Calculated properties

With r²SCAN, we obtain for monoclinic Mg2Nb2Se7 (space group C2/m, #12) a volume of the unit cell (22 atoms) of 628.4 Å³.
Calculations on InSe2 (space group P1) with LAK yield a volume of the unit cell of 190.4 Å³ and a number of formula units Z of 2.
With SCAN+rVV10, we obtain for MgHfN2 (space group P3m1) a volume of the unit cell of 48.69 Å³ and a number of atoms in the cell of 4.
With r²SCAN, we obtain for GaF3 (space group Fd-3m) a volume of the unit cell (Z = 16) of 1017 Å³ and a volume per atom of 15.89 Å³.
With PBE+D3(BJ), we obtain for trigonal Hf2S3Se (space group P3m1, #156) (remark: doubtful) a volume of the unit cell (6 atoms) of 135.7 Å³.
With r2SCAN+U, we obtain for monoclinic Ca2MnRuO6 (space group P21/m, #11) a volume of the unit cell (Z = 2) of 224.8 Å³ and a volume per atom of 11.24 Å³.
Calculations on rhombohedral Nb3V3Sn2 (space group R32, #155) with GGA-PBE yield a volume of the unit cell (hexagonal axes, Z = 3) of 411.6 Å³.
With HSE, we obtain for trigonal BaZrV2O8 (space group P-3m1, #164) a volume of the unit cell of 200.7 Å³ and a number of formula units Z of 1.
Calculations on trigonal CaMgInSiAs (space group P3m1, #156) with r²SCAN yield a volume of the unit cell (Z = 1) of 119.1 Å³.
With r²SCAN, we obtain for tetragonal Zn7Al (space group I4/mmm, #139) a volume of the unit cell of 233.3 Å³ and a number of formula units Z of 2.
With GGA-PBE, we obtain for monoclinic GaAlSb2 (space group Cm, #8) a volume of the unit cell of 191.3 Å³ and a number of atoms in the cell of 8.
With SevenNet-l3i5 (machine-learned potential), we obtain for trigonal Cu2GaAlO4 (space group P-3m1, #164) a volume of the unit cell of 86.17 Å³, a number of atoms in the cell of 8 and a volume per atom of 10.77 Å³.
Calculations on orthorhombic K2SnO2 (space group Immm, #71) with GGA-PBEsol yield a volume of the unit cell of 201.9 Å³ and a number of atoms in the cell of 10.
With GGA-PBEsol, we obtain for tetragonal RbKSr2Bi2 (space group P4mm, #99) a volume of the unit cell (6 atoms) of 273.2 Å³.
Calculations on ZrTiTaB6 (space group P63/mmc) with r²SCAN yield a volume of the unit cell of 167.4 Å³ and a number of atoms in the cell of 18.
Calculations on tetragonal CsAuCl2 (space group I4/mcm, #140) with r²SCAN yield a volume of the unit cell of 553.4 Å³ and a number of formula units Z of 4.